Computed values

crystal & symmetry & method & remark & result \\
\hline
Rb2TlMoCl6 & P21/m & r²SCAN+U+rVV10 & - & unit cell volume 608.8 Å³; number of atoms in the cell 20 \\
La3BiSe2 & P-3m1 & SevenNet-l3i5 (machine-learned potential) & - & unit cell volume (Z = 1) 186.2 Å³ \\
scheelite-type ZrSiO₄ & - & DFT (LDA) & - & unit cell volume (Z = 4) 229.0 Å³ \\
Ba5Co17Si8 & Amm2 & DFT-PBE & - & unit cell volume (Z = 2) 948.0 Å³; volume per atom 15.80 Å³ \\
Mn₃HgS₂Te₂ & R3m, #160 & DFT (LDA) & not the ground state & unit cell volume (hexagonal axes, Z = 3) 606.8 Å³; volume per atom 25.28 Å³ \\
AgLiTe & P4/nmm, #129 & r²SCAN+rVV10 & - & unit cell volume (6 atoms) 139.6 Å³; volume per atom 23.26 Å³ \\
spinel In₂HgS₄ & - & PET-OMAD-S (machine-learned potential) & - & unit cell volume (56 atoms) 1286 Å³ \\
Mg₂Pt & Fm3̄m, #225 & PET-OMat-S (machine-learned potential) & - & unit cell volume 248.0 Å³; number of formula units Z 4 \\
GdPt3 & Pm-3m & MACE-MPA-0 (machine-learned potential) & - & unit cell volume 72.07 Å³; number of formula units Z 1 \\
CaBa₃Te₂Se₂ & Cmmm, #65 & DFT-HSE06 & - & unit cell volume (16 atoms) 603.2 Å³; volume per atom 37.70 Å³ \\
Ti₂GeC MAX phase & - & vdW-DF2 & - & unit cell volume (8 atoms) 114.3 Å³ \\
CoMo₃Ge₈ & C2/m, #12 & DFT-r2SCAN & - & unit cell volume (Z = 2) 358.3 Å³; volume per atom 14.93 Å³ \\
La₂GeI₂ & P3̄m1, #164 & rev-vdW-DF2 & - & unit cell volume (Z = 1) 186.3 Å³ \\
CrSrKO₃ & Cmce, #64 & PBE+U & - & unit cell volume (Z = 8) 806.9 Å³ \\
Pb₆PrLi & P6₃/mmc, #194 & DFT-r2SCAN & - & unit cell volume (16 atoms) 466.7 Å³; volume per atom 29.17 Å³ \\
α-Sr₃P₂O₈ & R3̄m, #166 & PBE0 & - & unit cell volume (hexagonal axes) 501.1 Å³; number of formula units Z 3 \\
LuRu & Pm-3m & PET-OMAD-S (machine-learned potential) & - & unit cell volume (Z = 1) 35.51 Å³; volume per atom 17.76 Å³ \\
CuHf₃ & P4/mmm, #123 & PET-OMat-S (machine-learned potential) & - & unit cell volume 78.14 Å³; number of atoms in the cell 4 \\
Tc₂CaSrO₆ & Pmc2₁, #26 & DFT-r2SCAN & - & unit cell volume 240.2 Å³; number of formula units Z 2; volume per atom 12.01 Å³ \\
In4AlSb5 & R3m & DFT-HSE06 & - & unit cell volume (hexagonal axes) 1016 Å³; number of formula units Z 3 \\
SnIn₂MgO₆ & Ibca, #73 & DFT-HSE06 & - & unit cell volume 982.4 Å³; number of formula units Z 8 \\
Cd₅Hg₂S₇ & I4̄m2, #119 & DFT-PBEsol & - & unit cell volume (Z = 2) 696.9 Å³; volume per atom 24.89 Å³ \\
V₂Sn₂PtS₁₀ & P3̄m1, #164 & r²SCAN+D3(BJ) & - & unit cell volume 300.7 Å³; number of atoms in the cell 15; volume per atom 20.05 Å³ \\
W3Be2B2 & Imm2 & DFT-r2SCAN & - & unit cell volume 141.7 Å³; number of formula units Z 2 \\